LiMnPO4 (Cmcm) (at 300 K) was studied in r2SCAN+U, where its frequency below which heat is carried (50%) equals 88 cm-1 and its frequency below which heat is carried (90%) equals 202 cm-1.

Hg2CdTe3 (Cc, monoclinic) (T = 300 K) was studied in r2SCAN+rVV10, where its frequency below which heat is carried (50%) equals 15 cm-1 and its frequency below which heat is carried (90%) equals 70 cm-1.

Rb2In2As2O (C2/m, monoclinic) (T = 300 K) was studied in r2SCAN+rVV10, where its frequency below which heat is carried (50%) equals 40 cm-1 and its frequency below which heat is carried (90%) equals 103 cm-1.

IrGe (Pnma, orthorhombic) (T = 300 K) was studied in r²SCAN, where its frequency below which heat is carried (50%) equals 46 cm-1 and its frequency below which heat is carried (90%) equals 117 cm-1.

YTiSbO6 (P312, trigonal) (T = 600 K) was studied in r²SCAN, where its frequency below which heat is carried (50%) equals 74 cm-1 and its frequency below which heat is carried (90%) equals 203 cm-1.

Within r2SCAN+rVV10, K2PrCl5 (Pnma, orthorhombic) (T = 300 K) is found to have a frequency below which heat is carried (50%) of 32 cm-1 and a frequency below which heat is carried (90%) of 97 cm-1.

Within r2SCAN+U, Zn2MnTa2O8 (C2/c) (at 600 K) is found to have a frequency below which heat is carried (50%) of 49 cm-1 and a frequency below which heat is carried (90%) of 197 cm-1.

germanium(II) selenide (R-3m, rhombohedral) (T = 300 K) was studied in r2SCAN+rVV10, where its frequency below which heat is carried (50%) equals 50 cm-1 and its frequency below which heat is carried (90%) equals 104 cm-1.

FeVF6 (R-3, rhombohedral) (T = 300 K) was studied in r2SCAN+U, where its frequency below which heat is carried (50%) equals 80 cm-1 and its frequency below which heat is carried (90%) equals 267 cm-1.

BaGd2ZnO5 (Pnma) (at 600 K) was studied in r²SCAN, where its frequency below which heat is carried (50%) equals 48 cm-1 and its frequency below which heat is carried (90%) equals 202 cm-1.

BiFe2ScO6 (R3, rhombohedral) (T = 600 K) was studied in r2SCAN+U, where its frequency below which heat is carried (50%) equals 45 cm-1 and its frequency below which heat is carried (90%) equals 225 cm-1.

Within r2SCAN+U, CrVO3 (R-3, rhombohedral) (T = 600 K) is found to have a frequency below which heat is carried (50%) of 121 cm-1 and a frequency below which heat is carried (90%) of 282 cm-1.

Within r2SCAN+U, BaLa2Cr2O7 (I4/mmm, tetragonal) (T = 600 K) is found to have a frequency below which heat is carried (50%) of 61 cm-1 and a frequency below which heat is carried (90%) of 291 cm-1.

Within r²SCAN, skutterudite Sn3Ir2Se3 (T = 600 K) is found to have a frequency below which heat is carried (50%) of 35 cm-1 and a frequency below which heat is carried (90%) of 67 cm-1.

Within r2SCAN+U, 9R-barium manganese trioxide (T = 300 K) is found to have a frequency below which heat is carried (50%) of 61 cm-1 and a frequency below which heat is carried (90%) of 310 cm-1.

Within r²SCAN, BaP2O6 (P212121) (at 300 K) is found to have a frequency below which heat is carried (50%) of 74 cm-1 and a frequency below which heat is carried (90%) of 570 cm-1.